{"compound": "BaTa2Se2S4", "space_group": "Cm", "system": "at 0.5 GPa", "method": "DFT-PBEsol", "directional harmonic mean hole mass ⟨1/m_h*⟩⁻¹ [m_0]": 0.421}
{"compound": "tetragonal Ag₂F₂SeSr₂Te", "space_group": "#99", "method": "DFT-r2SCAN", "hydrostatic pressure coefficient of the energy gap [meV/GPa]": 53.2, "calculated band-gap deformation potential dE_g/d ln V [eV]": -2.90, "calculated volume deformation potential of the minimum direct band gap [eV]": -2.90, "bulk modulus (K) [GPa]": 54.5}
{"compound": "hexagonal AlTiZr", "space_group": "#194", "system": "spin-restricted", "method": "DFT-r2SCAN", "calculated electronic band gap [eV]": 0.00}
{"compound": "monoclinic AlCaFO₄Si", "space_group": "#15", "method": "DFT-r2SCAN", "average Ca Bader charge [e]": 1.64, "average Al Bader charge [e]": 2.62, "average Si Bader charge [e]": 3.32, "average O Bader charge [e]": -1.67, "average F Bader charge [e]": -0.91}
{"compound": "trigonal Ga₃Ge₂NbO₁₄Sr₃", "space_group": "#150", "system": "hole carriers", "method": "r2SCAN+SOC", "remark": "The holes are so heavy that they may hop rather than move in bands, which the calculation assumes", "largest ratio of power factor to scattering time at room temperature [×10¹⁰ W/(m K² s)]": 13, "largest ratio of power factor to scattering time at 600 K [×10¹⁰ W/(m K² s)]": 13, "largest ratio of power factor to scattering time at 900 K [×10¹⁰ W/(m K² s)]": 12}
{"compound": "pyrite-type MgO₂", "system": "-2% isotropic strain within the (001) plane", "method": "G0W0+BSE", "binding energy of the first direct exciton [eV]": 3.333, "energy of the lowest optically active exciton [eV]": 7.747, "real part of the complex refractive index at 589 nm with excitonic effects": 1.639}
{"compound": "tetragonal FeHf₂PtSb₂", "space_group": "#122", "method": "r2SCAN shifted to the HSE06 gap", "refractive index for 589 nm light polarised normal to the c axis": 5.36, "refractive index along the c axis at 589 nm": 5.29}
{"compound": "orthorhombic B₄Fe₂W", "space_group": "#71", "method": "DFT-r2SCAN", "crystallographic density D_x [g/cm^3]": 9.61, "E_compound − E_competing phases [meV per atom]": 56, "atomisation energy per atom [eV/atom]": 6.26, "density of states at the Fermi level [per eV per atom]": 0.30}
{"compound": "orthorhombic Ca₂InIrPd", "space_group": "#59", "system": "superlattice with 2/2 periodicity", "method": "SOGGA11", "electronic density of states near the Fermi level (within about 0.4 eV) [states/eV per atom]": 0.458}
{"compound": "tetragonal GeNi₁₅Si₄", "space_group": "#123", "method": "DFT-r2SCAN", "mean atomic volume [Å^3/atom]": 10.5}
{"compound": "monoclinic CdCu₂SSiTe₃", "space_group": "#8", "method": "r2SCANh", "net spin moment [μB per atom]": 0.00}
{"compound": "rhombohedral BaH₃In₃Sn₃Sr₂", "space_group": "#146", "method": "PBE0+SOC", "aggregate shear-wave velocity V_S [km/s]": 2.222, "Θ_D (elastic) [K]": 248.8}
{"compound": "K₃Sb(101̄1) (P6₃/mmc)/Ga₂O₃(100) (C2/m) heterointerface", "method": "r2SCAN+rVV10 with HSE06 band edges", "VBM of the film relative to the substrate [eV]": 3.53, "CBM of the film relative to the substrate [eV]": 0.229}
{"compound": "cubic MgSe₄Zn₃", "space_group": "#215", "system": "lithium on the magnesium site (LiMg), Δμ at the growth limit of lowest defect ΔH_f", "method": "r2SCAN with HSE06 band edges", "remark": "further charges may be stable", "defect formation enthalpy with the Fermi energy at midgap [eV]": 0.05}
{"compound": "Ba2CuMoO6", "space_group": "C2/m", "method": "DFT-HSE06", "highest Cu on-site moment magnitude within atom-centered spheres [μ_B]": 0.73}
{"compound": "triclinic MoNb₂O₈", "space_group": "#1", "system": "+0.8% isotropic strain within the (001) plane", "method": "DFT (LDA)", "mean atomic volume [Å^3/atom]": 13.8}
{"compound": "LiCl(100) (Fm3̄m)/HfO₂(001) (P4₂/nmc) heterointerface, coincidence cell 2", "method": "r2SCAN+rVV10 with HSE06 band edges", "VBM of the film relative to the substrate [eV]": 0.947, "CBM of the film relative to the substrate [eV]": 2.54}
{"compound": "tetragonal CrGaO₆Pd", "space_group": "#102", "system": "evaluated at temperature T = 300 K", "method": "DFT-r2SCAN", "third- to second-order force ratio F_3/F_2 in percent at classical thermal displacements": 13, "percent of heat-carrying phonon scattering due to four-phonon processes": 4, "percentage of lattice thermal conductivity from wave-like tunnelling": 3}
{"compound": "Cs3SO4F", "space_group": "P-43m", "method": "DFT-r2SCAN", "mean atomic volume [Å^3/atom]": 23.2}
{"compound": "tetragonal FeGa₈Zr₂", "space_group": "#123", "method": "DFT-r2SCAN", "nearest-neighbour Fe–Ga distance [angstrom]": 2.43, "Ga–Ga nearest-neighbor distance [angstrom]": 2.61, "nearest-neighbour Zr–Ga distance [angstrom]": 2.88}
{"compound": "tetragonal BaGa₄Pd₃", "space_group": "#123", "system": "neutral barium vacancy (VBa), 32-atom supercell, referenced to the pure elements", "method": "r2SCAN+SOC", "remark": "doubtful: it includes the strain energy of another functional's geometry", "formation energy E_f [eV]": 3.71}
{"compound": "monoclinic KO₂Sb", "space_group": "#15", "system": "evaluated at temperature T = 300 K", "method": "DFT-r2SCAN", "median velocity of phonons carrying heat along the worst-conducting direction [km/s]": 1.3, "κ-weighted median phonon lifetime for transport along the least conductive direction [ps]": 8.0}
{"compound": "orthorhombic Au₃CuLa₃", "space_group": "#44", "method": "DFT-r2SCAN", "5d orbital population per La atom (occupied states)": 2.2, "centroid of the occupied La 5d PDOS (E_F = 0) [eV]": -2.28, "4f orbital population per La atom (occupied states)": 0.2, "centroid of the occupied La 4f PDOS (E_F = 0) [eV]": -2.23, "3d orbital population per Cu atom (occupied states)": 9.7, "centroid of the occupied Cu 3d PDOS (E_F = 0) [eV]": -3.00}
{"compound": "orthorhombic AlSnY", "space_group": "#63", "method": "DFT-r2SCAN", "elastic modulus c44 [GPa]": 30.7, "elastic modulus c55 [GPa]": 29.0, "elastic modulus c66 [GPa]": 57.3}